Calculated properties

formula & symmetry & system & theory & remark & result & measured \\
\hline
indium gallium selenide InGaSe$_{2}$ & - & nanosheet & HSEsol & doubtful & electron affinity 4.06 eV & - \\
cubic Ti$_{4}$FeRe$_{3}$ intermetallic & Im-3m & - & GGA-PBEsol & - & computed band gap 0.00 eV & - \\
rhombohedral CsLiPb$_{2}$ intermetallic & R-3m & - & HSE06 with spin-orbit coupling & - & band gap by HSE06 with spin-orbit coupling 0.00 eV; topological band gap by HSE06 0.00 eV & - \\
rhombohedral Ni$_{2}$Po$_{2}$I & R-3m & - & r2SCAN meta-GGA & - & density 9.02 g/cm³; energy above competing phases 86 meV/atom; cohesive energy 3.05 eV/atom; states at Fermi level 0.42 per eV per atom & - \\
Rb3GdV2O8 & P-3m1 & - & GGA-PBE & - & density 4.13 g/cm³; energy above competing phases -27 meV/atom; cohesive energy 5.55 eV/atom & - \\
rhombohedral Ru$_{4}$Ba$_{7}$O$_{15}$Br$_{2}$ & R-3m & - & r2SCAN meta-GGA & the magnetic order is undecided & largest atomic moment 1.40 μB; magnetisation 0.05 T; size of the spin polarisation at Fermi level 100 %; lead of parallel spins over the best other order -16 meV per magnetic atom & - \\
cubic calcium fluoride CaF$_{2}$ & Fm-3m & -1% (111) biaxial strain & GGA-PBEsol & - & computed band gap 7.26 eV & unstrained CaF2 (Fm-3m): band gap = 12.0 eV (approximate value) \\
orthorhombic U$_{2}$NSe$_{2}$ & Pnma & - & r2SCAN+rVV10 & - & largest atomic moment 2.02 μB; magnetisation 0.51 T; size of the spin polarisation at Fermi level 100 %; lead of parallel spins over the best other order 47 meV per magnetic atom & - \\